r²SCAN run on Mn2RhSe4 (space group Cm) finished: principal EFG component Vzz at the Rh site = 2.22 ×10²¹ V/m², electric field gradient asymmetry η at the rhodium nucleus = 0.49
r²SCAN run on K3MnSc2S6 (space group C2/m) finished: volume per atom = 22.5 A^3/atom
r2SCAN + spin-orbit coupling run on Cs2RbCd2F7 (space group I4/mmm) finished: spin splitting of the valence band = 0.00 meV, valence-band spin-splitting coefficient α = 0.00 eV Å, spin-orbit-induced spin splitting in the conduction band = 0.00 meV, spin-splitting coefficient αCB = 0.00 eV Å
r²SCAN run on PtAuSb4 (space group P2_1/c) finished: nearest-neighbour Pt–Sb distance = 2.69 Å, nearest-neighbour Au–Sb distance = 2.77 Å
HSE06 + spin-orbit coupling run on Sr2WO5 (space group C2/c), electrons as charge carriers finished: largest ratio of power factor to scattering time at 300 K with a thermopower of at least 100 μV/K in magnitude = 5.0 ×10¹⁰ W/(m K² s)
DFT-LDA run on SrCu2O2 (space group I4_1/amd), compare: mixture finished: LDA equilibrium volume = 13.70 A^3/atom, LDA-calculated formation enthalpy ΔHf at 0 K = -1.579 eV per atom
r²SCAN run on Ru3Ir2Co7 (space group P3m1) (remark: doubtful: two programs disagree under PBEsol) finished: net magnetic moment μ = 1.16 Bohr magnetons per atom
r2SCAN + spin-orbit coupling run on PNF2 (space group Cmc2_1), p-type carriers finished: thermopower at 600 K for a doping level of 1e+18 cm⁻³ = 853 uV/K, thermopower at 600 K for a doping level of 1e+19 cm⁻³ = 654 uV/K, thermopower at 600 K for a doping level of 1e+20 cm⁻³ = 456 uV/K, thermopower at 600 K for a doping level of 1e+21 cm⁻³ = 258 uV/K
r2SCAN+U run on TbCu(SO4)(OH)3 (space group Pnma) finished: spin splitting between the valence band edges = 0.52 eV, E_CBM(opposite spin) − E_CBM = 2.36 eV
HSE06 + spin-orbit coupling run on LiBaAs (space group P-6m2), p-type carriers finished: maximum PF/τ at 300 K = 7.5 ×10¹⁰ W/(m K² s), maximum PF/τ at 600 K = 22 ×10¹⁰ W/(m K² s), maximum PF/τ at 900 K = 39 ×10¹⁰ W/(m K² s)
r²SCAN run on Nb4AuC2As (space group P-6m2) finished: electric field gradient asymmetry η at the carbon nucleus = 0.00, principal EFG component Vzz at the As site = -4.04 ×10²¹ V/m², electric field gradient asymmetry η at the arsenic nucleus = 0.00, As quadrupolar coupling constant CQ (absolute value) = 30.4 MHz, highest nuclear quadrupole resonance frequency of arsenic = 15.2 MHz
DFT-LDA run on Ti2NbGa (space group Fm-3m) finished: mean density of states in a window of roughly ±0.2 eV centred on EF = 0.791 states/eV per atom, average vF = 3.852 10⁵ m/s
r²SCAN run on GaF3 (space group Pm-3m) finished: computed E_gap = 5.58 eV; vs observed: GaF3 (R-3c): band gap 9.8 eV
r²SCAN run on La2Pd2O5 (space group P4_2/m), +3% shear strain between [001] and [110] (remark: without LO-TO splitting) finished: highest Γ-point phonon frequency = 564 cm^-1
r2SCAN+rVV10 run on C22H28Cd2Cl2N4O6 (space group P-1) finished: number of electrons in occupied 2p states per C atom = 2.7, mean energy of the filled carbon 2p states measured from the valence band edge = -4.79 eV, number of electrons in occupied 2p states per O atom = 4.8, mean energy of the filled oxygen 2p states measured from the valence band edge = -3.49 eV, number of electrons in occupied 3p states per Cl atom = 5.7, mean energy of the filled chlorine 3p states measured from the valence band edge = -1.56 eV
r2SCAN+U+rVV10 run on Tl2VCl5F (space group I4mm) finished: average Bader charge of Tl = 0.80 e, average Bader charge of V = 2.04 e, average Bader charge of Cl = -0.60 e, average Bader charge of F = -0.62 e